{"compound": "barium disulfate (BaS2O7)", "space_group": "P-1, triclinic", "method": "DFT-r2SCAN", "average Ba Bader charge [e]": 1.77, "average S Bader charge [e]": 3.99, "average O Bader charge [e]": -1.39}
{"compound": "Pd2In2Sn", "space_group": "Pmmn, orthorhombic", "method": "DFT-r2SCAN", "Sn 5s PDOS per atom integrated over occupied states": 1.4, "mean energy of the filled tin 5s states measured from the Fermi level [eV]": -7.62, "Sn 5p PDOS per atom integrated over occupied states": 2.5, "mean energy of the filled tin 5p states measured from the Fermi level [eV]": -3.72}
{"compound": "Ta2VRu", "space_group": "Fm-3m, cubic", "method": "DFT-r2SCAN", "V-site μ_spin magnitude (incl. SOC) [μB]": 0.90, "total spin moment M_spin with spin–orbit coupling (SOC) [μB per formula unit]": 0.83}
{"compound": "Ti5Al2C3", "space_group": "R-3m", "system": "at 300 K", "method": "DFT-r2SCAN", "remark": "metallic, and in good metals electrons carry most of the heat; the lattice part leaves out scattering by electrons, so may be too high", "electronic thermal conductivity from the Wiedemann–Franz law at 300 K [W/m-K]": 46, "lattice thermal conductivity (kL) [W/m-K]": 28, "isotopically pure κph [W/m-K]": 31, "κL at 100 nm grain size [W/m-K]": 18, "thermal diffusivity α (lattice only) [mm²/s]": 12, "volumetric heat capacity at constant volume [MJ/(m³ K)]": 2.39, "heat-capacity-weighted anharmonic linewidth (% of frequency)": 0.42}
{"compound": "MgCu2-type CaAl2", "lab value": "formation enthalpy = -100 kJ/mol", "method": "BEEF-vdW", "formation energy from the elements [eV per atom]": -0.32}
{"compound": "TbRh3B2", "space_group": "P6/mmm, hexagonal", "method": "DFT-r2SCAN", "bulk elastic modulus [GPa]": 227}
{"compound": "Sr4RuFe3O12", "space_group": "P4/mmm, tetragonal", "system": "neutral Ru on the Fe site (site 1 of 3), 40-site supercell, all Δμ = 0 relative to the elemental phases", "method": "r2SCAN+rVV10", "ΔEf [eV]": 0.93}
{"compound": "Pd4In3GaSn4", "space_group": "P-43m, cubic", "method": "DFT-r2SCAN", "formation energy from the elements [eV per atom]": -0.42}
{"compound": "Rb2KCl3", "space_group": "Immm, orthorhombic", "method": "r2SCAN+rVV10", "Rb 4p PDOS per atom integrated over occupied states": 6.0, "rubidium 4p band centre (filled states only, valence band top at zero) [eV]": -8.13, "K 3p PDOS per atom integrated over occupied states": 6.0, "potassium 3p band centre (filled states only, valence band top at zero) [eV]": -10.91, "Cl 3p PDOS per atom integrated over occupied states": 5.8, "chlorine 3p band centre (filled states only, valence band top at zero) [eV]": -0.37}
{"compound": "Fe38O39", "space_group": "P-1, triclinic", "method": "r2SCAN+U", "calculated density [g/cm3]": 5.77, "decomposition energy ΔEd (compound minus competing phases) [meV per atom]": 26}
{"compound": "CdTi2C", "space_group": "Cm, monoclinic", "method": "DFT-r2SCAN", "computed bandgap [eV]": 0.00}
{"compound": "Sn2SiS4", "space_group": "P2_1/c, monoclinic", "method": "r2SCAN+rVV10", "cv at 298 K [kJ/(kg K)]": 0.395}
{"compound": "MgBe3Se4", "space_group": "P-43m, cubic", "method": "HSE06+BSE", "real part of the complex refractive index at 589 nm with excitonic effects": 2.554}
{"compound": "Al8As5Sb3", "space_group": "P1", "system": "Sn substituting for Sb (site 3 of 3), 1 in 6", "method": "DFT-r2SCAN", "lattice parameter a [Å]": 4.094, "lattice parameter b [Å]": 9.347, "length of lattice vector c [Å]": 11.01, "⟨dNN⟩ (dopant site, 4-fold coordination) [Å]": 2.628, "volume change per atom [%]": 0.005}
{"compound": "Ag3Zn4F12", "space_group": "Im-3, cubic", "method": "DFT-r2SCAN", "elastic constant C11 [GPa]": 139, "elastic constant C12 [GPa]": 81.9, "elastic constant C44 [GPa]": 30.4}
{"compound": "NiAs-type RhBi", "system": "double counting: fixed, kelvin: 600", "method": "PBEsol+DMFT at 600 K with a fixed double counting", "share of the density of states projected onto magnetic ions at the poorer gap edge in dynamical mean-field theory (0 if there is no gap or a wide band sets it) [%]": 0.00}
{"compound": "Ca2ZnPN", "space_group": "P2_1/m, monoclinic", "system": "mobile electrons", "method": "HSE06 + spin-orbit coupling", "S (300 K, doping 1e+18 cm⁻³) [μV K⁻¹]": -610, "S (300 K, doping 1e+19 cm⁻³) [μV K⁻¹]": -412, "S (300 K, doping 1e+20 cm⁻³) [μV K⁻¹]": -222, "S (300 K, doping 1e+21 cm⁻³) [μV K⁻¹]": -77}
{"compound": "VRhAu", "space_group": "I4mm, tetragonal", "method": "MACE-MPA-0 (machine-learned potential)", "formation energy from the elements [eV per atom]": -0.15}
{"compound": "MgMn2Se3", "space_group": "Immm, orthorhombic", "method": "r2SCAN and PBEsol+U", "frequency ω of the strongest infrared-active mode [1/cm]": 145, "intensity of the strongest IR band [km/mol]": 522, "sum of IR intensities [km/mol]": 2318, "highest polar LO phonon frequency [1/cm]": 269}
{"compound": "Sc3NiAl3Ge2", "space_group": "P-62m, hexagonal", "method": "DFT-r2SCAN", "remark": "metallic, and in good metals electrons carry most of the heat", "ratio of bulk to shear moduli (K/G)": 1.38, "speed of sound (longitudinal) [km/s]": 6.79, "transverse speed of sound [km/s]": 4.12, "average sound velocity [km/s]": 4.55, "Debye temperature [K]": 529, "glass limit of κ_lat [W/m-K]": 1.3}
{"compound": "ZrSnSe2Te2", "space_group": "P-3m1, trigonal", "method": "optB88-vdW", "remark": "doubtful: it includes the strain energy of another functional's geometry", "formation energy from the elements [eV per atom]": -0.72}
{"compound": "Li2HgSiO4", "space_group": "Pc, monoclinic", "method": "DFT-HSE06", "computed bandgap [eV]": 3.17}
{"compound": "Cr3Pt", "space_group": "Pm-3n, cubic", "system": "double counting: fixed, bands: pbesol, kelvin: 600", "method": "PBEsol+DMFT at 600 K with a fixed double counting", "share of the density of states projected onto magnetic ions at the poorer gap edge in dynamical mean-field theory (0 if there is no gap or a wide band sets it) [%]": 0.00}
{"compound": "KCuPdS5", "space_group": "P2_1/m, monoclinic", "method": "DFT-r2SCAN", "convex hull distance ΔE_hull [meV per atom]": 0.0, "cohesion energy [eV per atom]": 3.49, "calculated density [g/cm3]": 3.59}
{"compound": "Ba3Ag3Zn", "space_group": "Cmcm, orthorhombic", "method": "DFT-r2SCAN", "electrical resistivity of a square nanowire 8 nm wide at 300 K (r2SCAN) [uOhm cm]": 151.0}
{"compound": "Rb2WCl4F2", "space_group": "C2/m, monoclinic", "method": "r2SCAN+U+rVV10", "convex hull distance ΔE_hull [meV per atom]": 6, "calculated density [g/cm3]": 4.14}
{"compound": "MnFe2", "space_group": "Fmmm", "system": "(001) surface, 11.9 Å film", "method": "DFT-PBEsol", "work function Φ [eV]": 5.01}
{"compound": "C12H6O2Br4", "space_group": "C2, monoclinic", "method": "r2SCAN+rVV10 shifted to the HSE06 gap", "optical absorption edge at 1 μm⁻¹ (direct transitions only) [eV]": 4.10, "computed absorption onset relative to the band gap [eV]": 0.11, "optical absorption edge at 10 μm⁻¹ (direct transitions only) [eV]": 4.28, "α at 589 nm (direct transitions only) [per μm]": 0.00, "photovoltaic efficiency limit of a 0.5 μm film from direct optical transitions [%]": 0.0}
{"compound": "La6Bi2Sb3Se", "space_group": "C2/m, monoclinic", "method": "r2SCAN+rVV10", "mean energy of the filled bismuth 6p states measured from the Fermi level [eV]": -2.07, "Sb 5s PDOS per atom integrated over occupied states": 1.5, "mean energy of the filled antimony 5s states measured from the Fermi level [eV]": -9.03, "Sb 5p PDOS per atom integrated over occupied states": 3.7, "mean energy of the filled antimony 5p states measured from the Fermi level [eV]": -2.23, "Se 4p PDOS per atom integrated over occupied states": 4.6}
{"compound": "tetragonal cobalt monosulfide", "method": "DFT-HSE06", "computed bandgap [eV]": 0.00}
{"compound": "CaMo2O4", "space_group": "Cmcm, orthorhombic", "method": "DFT-r2SCAN", "T_ord (mean field) [K]": 643, "θCW [K]": -790}
{"compound": "Y2NiPtBi2", "space_group": "Pm, monoclinic", "method": "DFT-r2SCAN", "Fermi-level DOS including spin-orbit effects [per eV per atom]": 0.013}